Calculated properties

PBEsol+DMFT predicts that Ru₂Ir₉Co (P4/mmm, tetragonal) has a γ of 29.04 mJ/(mol K²).